Simulation summary

* LiK₃Ge₂Si₂ (Pnma): r2SCAN meta-GGA V/N 28.9 Å³ per atom
* HgZnBe₂S₄ (P-42m), (001)-plane biaxial strain: +1%, cell clamped out of plane: HSE06 hybrid DFT wavenumber of the lowest-lying optical phonon at the Brillouin zone centre (negative if imaginary) 68.41 cm^-1
* OsBr4 (Pbca): r2SCAN+rVV10 electron effective mass along [100] 3.0 m0
* Al2PSb (R3m), +2.25% uniaxial strain along [0001]: DFT (PBEsol) strain energy per atom 4.450 meV atom⁻¹, uniaxial stress σ (positive in tension) 2.590 GPa
* aluminum antimonide (110)–platinum interface: r2SCAN with HSE06 band edges (remark: this method failed a lab check: a barrier's change between two contacts on one III–V crystal; this method failed a lab check: a barrier's change between two nitrides or other such compounds on Si or Ge) n-type SBH 1.05 eV, p-type SBH 0.53 eV [lab value: Pt on AlSb: Schottky barrier for holes = 0.58 eV (p-type)]
* Sr₂MgB₂O₆ (C2/m): r2SCAN meta-GGA conduction-band Fröhlich electron–phonon coupling constant 2.99, e⁻ polaron binding energy 187 meV, electron polaron effective mass 1.3 m0, hole Fröhlich coupling constant 5.96, ⟨ħω_LO⟩ 59 meV
* BiPd₅ (C2/m): r2SCAN meta-GGA average QTAIM charge of Pd -0.14 e, average QTAIM charge of Bi 0.72 e
* Tl2MoI4Cl2 (P-1): HSE06 hybrid DFT theoretical smallest valence-to-conduction band separation at the same k-point 0.64 eV
* InPtPdBa₆ (P312): r2SCAN meta-GGA n(Ba 5p) per atom summed over filled states 6.0, barium 5p band centre (filled states only, Fermi level at zero) -14.48 eV, n(Pd 4d) per atom summed over filled states 9.7, palladium 4d band centre (filled states only, Fermi level at zero) -2.98 eV, n(Pt 5d) per atom summed over filled states 9.5, platinum 5d band centre (filled states only, Fermi level at zero) -3.16 eV
* Nb₂GaAlO₈ (Cm): evGW@r2SCAN theoretical direct gap Eg,dir 6.630 eV
* AuCu₂Sc₃ (P-3m1): r2SCAN meta-GGA ⟨V_Bader⟩(Sc) 11.4 Å³, ⟨V_Bader⟩(Cu) 21.8 Å³, ⟨V_Bader⟩(Au) 29.3 Å³
* SnAu₂Te₂ (R-3m): r2SCAN+rVV10 formation energy per atom -0.03 eV per atom
* GaMn₆V₅ (Immm), double counting: fixed, kelvin: 600: r2SCAN+DMFT at 600 K with a fixed double counting magnetic-ion share of the DMFT DOS at the gap edge where that share is smaller (0 if gapless or if a wide band sets the gap) 0.00 %
* SnSr₂Te₄ (Ama2): r2SCAN meta-GGA Eg (r2SCAN, no SOC) 1.14 eV
* V₆GeSi (Pm-3): r2SCAN meta-GGA Curie point 11 K, TMF 21 K, Weiss constant θ 21 K, magnon band width 93 meV
* PaAgCa₂S₅ (Cmc2₁): r2SCAN+rVV10 closest Ag–S contact distance 2.48 Å, closest Pa–S contact distance 2.59 Å, closest Ca–S contact distance 2.77 Å
* amorphous Zr53Ta47 oxide: r2SCAN+rVV10 (remark: a learned potential made the glass) electronic dielectric constant εel 4.56, static dielectric constant ε0 25.4
* YCaSbO (P4/nmm): r2SCAN meta-GGA single-crystal elastic constant C11 130 GPa, single-crystal elastic constant C12 88.1 GPa, single-crystal elastic constant C13 23.6 GPa, single-crystal elastic constant C33 134 GPa, single-crystal elastic constant C44 22.8 GPa, single-crystal elastic constant C66 80.1 GPa
* PbAl2S4 (I422): DFT (PBEsol) wavenumber of the lowest-lying optical phonon at the Brillouin zone centre (negative if imaginary) 14.76 cm^-1, mean electronic dielectric constant ε∞ 7.353, zero-frequency electronic refractive index (directional average) 2.712, birefringence n∥ − n⊥ relative to the optic axis -0.120
* CdRb₄F₆ (R-3c): r2SCAN meta-GGA formation energy per atom -2.80 eV per atom
* nantokite (CuCl): r2SCAN meta-GGA largest thickness-shear coupling k² 21.2 %, thin-film piezo coefficient e31f (max.) 0.62 C/m², largest energy harvesting figure of merit e31,f²/ε 5.9 GPa
* C₁₈H₁₀CuN₄O₄ (P-1), (01-1) slab, terminated by H (out of CuCONH), with CH, CH (out of C₂H), C (out of C₂H), N, C, CuCON (out of CuCONH) and C beneath, from the bulk band edges: HSE06 hybrid DFT surface EA 2.94 eV
* WC-type ZrS, -1% isotropic strain within the (10-10) plane: PET-OMAD-S (machine-learned potential) wavenumber of the lowest-lying optical phonon at the Brillouin zone centre (negative if imaginary) 331.7 cm^-1
* YOAt (P4/nmm): r2SCAN shifted to the HSE06 gap + spin-orbit coupling long-wavelength index of refraction 2.29, high-frequency relative permittivity 5.24, 589 nm refractive index 2.41, long-wavelength Δn 0.169, Δn at 589 nm 0.215, Abbe coefficient 14